DFT results

Formula  Symmetry  System  Theory  Remark  Result
Y2PdSi2 (0 1 0) surface  C2/m, monoclinic  Y2PdSi2-terminated, with Y2PdSi2 beneath  r²SCAN  -  work function 3.7 eV
CaMnB4  Cmmm, orthorhombic  -  r²SCAN  -  mean Bader basin volume (Ca) 10.7 Å³; mean Bader basin volume (Mn) 9.8 Å³; mean Bader basin volume (B) 9.4 Å³
Ti5NbSn2  P-4m2, tetragonal  -  r²SCAN  -  interband ε2 (0.5 eV) 66; interband ε2 (0.75 eV) 48; interband ε2 (1 eV) 39; interband ε2 (1.25 eV) 33; interband ε2 (1.5 eV) 28; interband ε2 (2 eV) 22
Ga5N3As2  R3m  on the lattice of Ga5N3P2  r2SCAN+SOC  -  theoretical band gap 0.0 eV
Ca2ScSbO6  P21/c  Sb vacancy, in the growth that favours it most  r2SCAN with HSE06 band edges  further charges may be stable  formation energy with Fermi level in mid gap 5.29 eV
LiYCu2P2 (10-10) surface  P-3m1, trigonal  3.4 Å film  PET-OMAD-S (machine-learned potential)  -  surface energy 1.7 J/m²
La2PdGa8  P4/mmm, tetragonal  -  r²SCAN  -  states at the Fermi level per eV per atom of its element (La 5d) 0.48; states at the Fermi level per eV per atom of its element (La 4f) 0.12; states at the Fermi level per eV per atom of its element (Pd 4d) 0.20; states at the Fermi level per eV per atom of its element (Ga 4s) 0.060; states at the Fermi level per eV per atom of its element (Ga 4p) 0.28
Sc4N2Te3  Pnma, orthorhombic  -  GW (G0W0@PBE)  -  theoretical band gap 2.0 eV
AuCuIn2Te4  I-42m, tetragonal  -  optB88-vdW  -  lowest optical phonon at the zone centre (negative if imaginary) 19.60 cm⁻¹
NaCl2F  P4/mmm, tetragonal  -  r²SCAN  -  hole mass (harmonic mean over directions) 1.643 m_e
NbPtGa2  P4/mmm, tetragonal  -  r²SCAN  -  mean interband ε2 from 800 to 2500 nm 22
LiV2O2F3  Cc, monoclinic  -  HSE06  -  theoretical band gap 2.6 eV
Sc3InAlN5  R3m  -  PBEsol  -  formation energy -1.4 eV per atom
CsGaP  Immm, orthorhombic  substitutional Si on the P site (SiP), 1 in 10  LDA  -  density of states within about 0.4 eV of the Fermi level 0.260 states/eV per atom
Cs2CdZnSb2  Ibam, orthorhombic  -  r2SCAN+rVV10  -  reflectance (450 nm) 46 %; reflectance (550 nm) 40 %; reflectance (633 nm) 34 %; reflectance (650 nm) 34 %
Mn  R-3m, rhombohedral  +1% biaxial strain in the (0001) plane  MEAM (force field)  -  energy relative to the unstrained cell 1.694 meV/atom; mean in-plane stress, positive in tension 2.116 GPa
NdBi2O4I  P4/mmm, tetragonal  -  r²SCAN  -  bulk over shear modulus 1.82; longitudinal sound speed 3.84 km/s; transverse sound speed 2.16 km/s; mean sound speed 2.40 km/s; Debye temperature 267 K; minimum lattice thermal conductivity 0.63 W/(m K)
CdFeCl4  I-4  -  r2SCAN+U+rVV10  -  electron mass (in the ab plane) 1.7 m_e; electron mass (along c) 1.0 m_e
LaPdAl4  Cmcm, orthorhombic  -  r²SCAN  -  states at the Fermi level 0.33 per eV per atom
Ag2HgGeTeSe3  Cm  -  r2SCAN+rVV10  -  bulk modulus 38 GPa
Ag2HfF7  Cmcm, orthorhombic  -  HSE06  -  theoretical band gap 2.5 eV
BaCeW2N6  Amm2, orthorhombic  -  r²SCAN  -  hole mass (along a) 1.2 m_e; hole mass (along c) 1.8 m_e; hole mass (along b) 2.0 m_e
Zr3Ru  P4/mmm, tetragonal  -  r²SCAN  -  elastic constant (C11) 238 GPa; elastic constant (C12) 70.8 GPa; elastic constant (C13) 80.9 GPa; elastic constant (C33) 171 GPa; elastic constant (C44) 59.9 GPa; elastic constant (C66) 42.9 GPa
monoclinic Nb6C5  -  dilute-limit Cu incorporation  r²SCAN  it replaces C  heat of solution at saturation 2.05 eV; change of volume 7.5 Å³ per solute atom
CaAu2(SO4)4  C2/m, monoclinic  at 300 K  r²SCAN  -  median free path (heat carriers) 12 nm; median speed (heat carriers) 2.2 km/s; median lifetime (heat carriers) 5.5 ps
Ca3Mg2  P4/mbm, tetragonal  -  r²SCAN  -  resistivity times mean free path along worst axis 14.1 ×10⁻¹⁶ Ω m²
Y2AuS  Cmcm, orthorhombic  -  r²SCAN  -  permittivity at 633 nm (ε1) -5.0; permittivity at 633 nm (ε2) 12
BaGa2O4  P6322, hexagonal  on the lattice of BaAl2O4  PBEsol  -  theoretical smallest direct gap 3.113 eV
Nb4AuInC2  P-6m2, hexagonal  -  r²SCAN  -  electrons per atom (filled shells, In 5p) 2.1; band centre from the Fermi level (filled shells, In 5p) -3.27 eV; electrons per atom (filled shells, C 2p) 3.1; band centre from the Fermi level (filled shells, C 2p) -4.65 eV
SrBiO3 (11-20) surface  R-3, rhombohedral  12.2 Å film  rVV10  -  surface electron affinity 3.9 eV
CaNi2Si  R-3m  -  r²SCAN  -  resistivity times mean free path along worst axis 51.8 ×10⁻¹⁶ Ω m²
α-Al(110) grown on monoclinic Y2SiO5(10-1)  -  -  r2SCAN+rVV10  this method failed a lab check: work of separation  work of separation 0.860 J/m²